Task: estimate the DFT (r2SCAN) result for trigonal Ga5 La3 O14 Si1 [P3, trigonal].
Answer: average partial charge on lanthanum by Bader partitioning 2.23 e, average partial charge on gallium by Bader partitioning 1.96 e, average partial charge on silicon by Bader partitioning 3.30 e and average partial charge on oxygen by Bader partitioning -1.41 e

Q: What does DFT (r2SCAN) give for monoclinic Mg8 Pd2 Rh1 [C2/m, monoclinic]?
A: The average partial charge on magnesium by Bader partitioning is 1.45 e, the average partial charge on rhodium by Bader partitioning is -4.57 e and the average partial charge on palladium by Bader partitioning is -3.51 e.

Q: What does DFT (r2SCAN) give for orthorhombic B1 Pd1 Pt1 [Pmn2$_1$, orthorhombic]?
A: The average partial charge on palladium by Bader partitioning is 0.00 e, the average partial charge on platinum by Bader partitioning is -0.34 e and the average partial charge on boron by Bader partitioning is 0.35 e.

Task: estimate the DFT (r2SCAN) result for rhombohedral Al4 Ge2 Ir1 Y1 [R-3m, rhombohedral].
Answer: average partial charge on yttrium by Bader partitioning 1.71 e, average partial charge on iridium by Bader partitioning -4.56 e, average partial charge on aluminum by Bader partitioning 1.90 e and average partial charge on germanium by Bader partitioning -2.38 e

Q: What does DFT (r2SCAN) give for Ni5Pd7 [C2/m]?
A: The average partial charge on nickel by Bader partitioning is 0.28 e and the average partial charge on palladium by Bader partitioning is -0.20 e.

Q: What does DFT (r2SCAN) give for La3Cu4Al4 [I-43m]?
A: The average partial charge on lanthanum by Bader partitioning is 1.33 e, the average partial charge on copper by Bader partitioning is -1.95 e and the average partial charge on aluminum by Bader partitioning is 0.96 e.

Q: What does DFT (r2SCAN) give for Cs3Rb4Au5O2 [Immm]?
A: The average partial charge on cesium by Bader partitioning is 0.78 e, the average partial charge on rubidium by Bader partitioning is 0.80 e, the average partial charge on gold by Bader partitioning is -0.61 e and the average partial charge on oxygen by Bader partitioning is -1.24 e.

Task: estimate the DFT (r2SCAN) result for monoclinic Ag1 In3 Y3 [C2/m, monoclinic].
Answer: average partial charge on yttrium by Bader partitioning 1.60 e, average partial charge on silver by Bader partitioning -1.06 e and average partial charge on indium by Bader partitioning -1.25 e

Q: What does DFT (r2SCAN) give for LaMgZn4 [P6/mmm]?
A: The average partial charge on lanthanum by Bader partitioning is 1.45 e, the average partial charge on magnesium by Bader partitioning is 1.54 e and the average partial charge on zinc by Bader partitioning is -0.75 e.

Q: What does DFT (r2SCAN) give for orthorhombic Cr1 Ge6 Ti2 [C222, orthorhombic]?
A: The average partial charge on titanium by Bader partitioning is 1.27 e, the average partial charge on chromium by Bader partitioning is 0.69 e and the average partial charge on germanium by Bader partitioning is -0.54 e.

Task: estimate the r²SCAN+rVV10 result for orthorhombic B2 Ba1 Se4 [Cccm, orthorhombic].
Answer: average partial charge on barium by Bader partitioning 1.49 e, average partial charge on boron by Bader partitioning 0.85 e and average partial charge on selenium by Bader partitioning -0.80 e

Q: What does DFT (r2SCAN) give for trigonal Co1 Rh2 [P-3m1, trigonal]?
A: The average partial charge on cobalt by Bader partitioning is 0.34 e and the average partial charge on rhodium by Bader partitioning is -0.17 e.

Q: What does DFT (r2SCAN) give for monoclinic La1 S6 Y3 [P2$_1$/m, monoclinic]?
A: The average partial charge on lanthanum by Bader partitioning is 1.94 e, the average partial charge on yttrium by Bader partitioning is 2.05 e and the average partial charge on sulfur by Bader partitioning is -1.35 e.

Q: What does r²SCAN+U give for LiBaPuO5 [C2/c]?
A: The average partial charge on lithium by Bader partitioning is 0.91 e, the average partial charge on barium by Bader partitioning is 1.64 e, the average partial charge on plutonium by Bader partitioning is 2.76 e and the average partial charge on oxygen by Bader partitioning is -1.06 e.

Task: estimate the DFT (r2SCAN) result for La4Ir [Cmce].
Answer: average partial charge on lanthanum by Bader partitioning 0.57 e and average partial charge on iridium by Bader partitioning -2.29 e

Q: What does r²SCAN+rVV10 give for hexagonal Hf1 La3 Sb5 [P6$_3$/mcm, hexagonal]?
A: The average partial charge on lanthanum by Bader partitioning is 1.50 e, the average partial charge on hafnium by Bader partitioning is 1.37 e and the average partial charge on antimony by Bader partitioning is -1.17 e.

Q: What does r²SCAN+U give for monoclinic Li4 Mn1 O6 Pt1 [C2, monoclinic]?
A: The average partial charge on lithium by Bader partitioning is 0.90 e, the average partial charge on manganese by Bader partitioning is 1.98 e, the average partial charge on platinum by Bader partitioning is 1.53 e and the average partial charge on oxygen by Bader partitioning is -1.19 e.

Task: estimate the r²SCAN+rVV10 result for rhombohedral La1 Sb2 Zr1 [R-3m, rhombohedral].
Answer: average partial charge on lanthanum by Bader partitioning 1.49 e, average partial charge on zirconium by Bader partitioning 1.54 e and average partial charge on antimony by Bader partitioning -1.51 e

Task: estimate the DFT (r2SCAN) result for triclinic Ce1 Fe1 Si2 [P-1, triclinic].
Answer: average partial charge on cerium by Bader partitioning 1.43 e, average partial charge on iron by Bader partitioning -0.45 e and average partial charge on silicon by Bader partitioning -0.49 e

Q: What does DFT (r2SCAN) give for tetragonal Mg2 Sr1 Y1 [P4/mmm, tetragonal]?
A: The average partial charge on strontium by Bader partitioning is 1.10 e, the average partial charge on yttrium by Bader partitioning is 0.98 e and the average partial charge on magnesium by Bader partitioning is -1.04 e.

Task: estimate the DFT (r2SCAN) result for cubic Ni1 Pt1 Sc1 Zn1 [F-43m, cubic].
Answer: average partial charge on scandium by Bader partitioning 1.61 e, average partial charge on nickel by Bader partitioning -0.40 e, average partial charge on platinum by Bader partitioning -1.49 e and average partial charge on zinc by Bader partitioning 0.28 e

Task: estimate the DFT (r2SCAN) result for monoclinic Hf1 N6 Sc2 Ti3 [C2/m, monoclinic].
Answer: average partial charge on scandium by Bader partitioning 1.77 e, average partial charge on hafnium by Bader partitioning 2.16 e, average partial charge on titanium by Bader partitioning 1.86 e and average partial charge on nitrogen by Bader partitioning -1.88 e

Task: estimate the DFT (r2SCAN) result for tetragonal Ca1 Cu5 In1 [I-4m2, tetragonal].
Answer: average partial charge on calcium by Bader partitioning 1.37 e, average partial charge on copper by Bader partitioning -0.31 e and average partial charge on indium by Bader partitioning 0.18 e

Q: What does DFT (r2SCAN) give for hexagonal Mg3 Pd2 Y3 Zn1 [P-62m, hexagonal]?
A: The average partial charge on yttrium by Bader partitioning is 1.55 e, the average partial charge on magnesium by Bader partitioning is 1.27 e, the average partial charge on palladium by Bader partitioning is -2.76 e and the average partial charge on zinc by Bader partitioning is -2.95 e.

Task: estimate the r²SCAN+rVV10 result for hexagonal Ca3 Sb3 Sr2 [P6$_3$/mcm, hexagonal].
Answer: average partial charge on strontium by Bader partitioning 1.34 e, average partial charge on calcium by Bader partitioning 1.29 e and average partial charge on antimony by Bader partitioning -2.14 e

Task: estimate the DFT (r2SCAN) result for monoclinic B3 I3 O13 Pb10 [Cc, monoclinic].
Answer: average partial charge on lead by Bader partitioning 1.32 e, average partial charge on boron by Bader partitioning 2.40 e, average partial charge on oxygen by Bader partitioning -1.42 e and average partial charge on iodine by Bader partitioning -0.65 e

Q: What does DFT (r2SCAN) give for tetragonal As1 F1 Mn1 Sr1 [P4/nmm, tetragonal]?
A: The average partial charge on strontium by Bader partitioning is 1.61 e, the average partial charge on manganese by Bader partitioning is 0.76 e, the average partial charge on arsenic by Bader partitioning is -1.50 e and the average partial charge on fluorine by Bader partitioning is -0.87 e.

Q: What does DFT (r2SCAN) give for tetragonal Ga8 Y2 Zn1 [P4/mmm, tetragonal]?
A: The average partial charge on yttrium by Bader partitioning is 1.51 e, the average partial charge on zinc by Bader partitioning is -0.08 e and the average partial charge on gallium by Bader partitioning is -0.37 e.

Q: What does r²SCAN+rVV10 give for orthorhombic Al1 Fe1 H3 [Cmcm, orthorhombic]?
A: The average partial charge on iron by Bader partitioning is -1.08 e, the average partial charge on aluminum by Bader partitioning is 2.19 e and the average partial charge on hydrogen by Bader partitioning is -0.37 e.

Q: What does DFT (r2SCAN) give for hexagonal Co3 Ru1 [P6$_3$/mmc, hexagonal]?
A: The average partial charge on cobalt by Bader partitioning is 0.10 e and the average partial charge on ruthenium by Bader partitioning is -0.31 e.

Q: What does DFT (r2SCAN) give for SrPdIO6 [C2]?
A: The average partial charge on strontium by Bader partitioning is 1.72 e, the average partial charge on palladium by Bader partitioning is 1.31 e, the average partial charge on iodine by Bader partitioning is 3.58 e and the average partial charge on oxygen by Bader partitioning is -1.10 e.

Task: estimate the DFT (r2SCAN) result for trigonal In1 O9 Sr3 Ti2 [P-3m1, trigonal].
Answer: average partial charge on strontium by Bader partitioning 1.64 e, average partial charge on indium by Bader partitioning 2.00 e, average partial charge on titanium by Bader partitioning 2.34 e and average partial charge on oxygen by Bader partitioning -1.29 e